First-principles data

Crystal, Space group, System, Functional, Remark, Binding energy (BE) of one additional C atom [eV], Excess volume of the cell with one added C atom over the pristine cell [Å³], net spin moment change of the simulation cell after inserting one carbon atom [μ_B]
CrB-type ScSi, Cmcm, interstitial C, r2SCAN, -, -1.12, 4.9, 0.00
Cu2Ni6Tm3, Im-3m, point defect C_i, r2SCAN, 4f moments left out, 0.93, -2.7, 0.00